Computed values

1. 2H-AgGaO₂: r²SCAN conventional cell volume (Z = 2) 96.23 Å³
2. PuI₃ (Cmcm, no. 63): r²SCAN+D3(BJ) conventional cell volume (16 atoms) 600.1 Å³
3. CdHgSb4S8 (C2/m): r²SCAN+D3(BJ) conventional cell volume 686.8 Å³, number of atoms in the cell 28, volume per atom 24.53 Å³
4. ThTe (Pm-3m): r²SCAN conventional cell volume 57.66 Å³, number of atoms in the cell 2, volume per atom 28.83 Å³
5. Eu₂Au₂Cd (P4/mbm, no. 127): PBE+U conventional cell volume (Z = 2) 278.7 Å³, volume per atom 27.87 Å³
6. CuHfSnS3 (Pmma): r²SCAN+rVV10 unit cell volume 253.4 Å³, number of atoms in the cell 12
7. In₂Al₄As₃Bi₃ (P3m1, no. 156): r²SCAN cell volume 350.6 Å³, number of atoms in the cell 12
8. RbZr₂F₉ (P3̄m1, no. 164): GGA-PBE unit cell volume (12 atoms) 279.0 Å³
9. RbFeSe₂ (I4̄m2, no. 119): SevenNet-0 (machine-learned potential) (remark: not the ground state) volume of the unit cell (Z = 2) 230.0 Å³, volume per atom 28.76 Å³
10. Ti₃Ta₂Al₁₅ (I4/mmm, no. 139): GGA-PBE conventional cell volume (40 atoms) 637.6 Å³
11. Sr₂Nb₂O₇ (C2/m, no. 12): GGA-PBEsol cell volume V 386.2 Å³, number of atoms in the cell 22
12. BaSnN2C2S2Cl2 (Pm): SevenNet-l3i5 (machine-learned potential) unit-cell volume (10 atoms) 236.9 Å³
13. CoB₂ (Pmmn, no. 59): MS-B86bl cell volume V 46.31 Å³, number of atoms in the cell 6
14. CsRhS2 (R-3m): AM05 unit cell volume (hexagonal axes, Z = 3) 260.3 Å³, volume per atom 21.69 Å³
15. Fe5Ga2Si (I4/mmm): SevenNet-0 (machine-learned potential) conventional cell volume (Z = 2) 187.4 Å³
16. RbClO₄ (P6₂22, no. 180): r²SCAN+rVV10 conventional cell volume 392.6 Å³, number of atoms in the cell 18
17. Al6MoWCo4 (I4/mmm): r²SCAN unit cell volume 303.1 Å³, number of formula units Z 2, volume per atom 12.63 Å³
18. Si₁₅CS₃₂ (I4̄, no. 82): B3LYP conventional cell volume (96 atoms) 2252 Å³
19. AgCrP2Se6 (C2): rev-vdW-DF2 volume of the unit cell (Z = 2) 463.8 Å³
20. Ca₂PdZn₄Ga₃ (P4̄m2, no. 115): r²SCAN unit cell volume 187.6 Å³, number of formula units Z 1
21. Ti6C5H (C2/m): r²SCAN cell volume (24 atoms) 244.1 Å³
22. SrZrZn₄Si₄ (P4mm, no. 99): SevenNet-l3i5 (machine-learned potential) (remark: doubtful: it relaxed to a cell whose proportions differ from the given one's by over 8%) volume of the unit cell 182.1 Å³, number of formula units Z 1
23. Ga₂TeSe₄ (I4/m, no. 87): HSE06 unit cell volume 379.5 Å³, number of atoms in the cell 14, volume per atom 27.11 Å³
24. BiTaNbGe₂Sb (Imm2, no. 44): GGA-PBE unit-cell volume (24 atoms) 489.4 Å³
25. Ti₂Cd₅Zn₂B₂ (P6̄m2, no. 187): r²SCAN volume of the conventional unit cell 178.4 Å³, number of formula units Z 1, volume per atom 16.22 Å³
26. GaAlP₂ (R3m, no. 160): GGA-PBEsol unit-cell volume (hexagonal axes) 243.5 Å³, number of formula units Z 3, volume per atom 20.29 Å³
27. NiCl3 (Fdd2): GGA-PBE unit cell volume 1458 Å³, number of formula units Z 16
28. InGa2Al3As6 (P31m): PBE+D3 volume of the unit cell (12 atoms) 288.1 Å³
29. Ba₃CaMgSi₂N₆ (Cc, no. 9): r²SCAN cell volume 867.9 Å³, number of formula units Z 4, volume per atom 16.69 Å³
30. BaTaNO2 (P4mm): LDA unit cell volume (5 atoms) 67.61 Å³, volume per atom 13.52 Å³
31. BaMg₂AgAu (I4mm, no. 107): GGA-PBEsol cell volume 250.2 Å³, number of formula units Z 2
32. Mg3PN (Imma): r²SCAN+rVV10 volume of the conventional unit cell (20 atoms) 285.2 Å³, volume per atom 14.26 Å³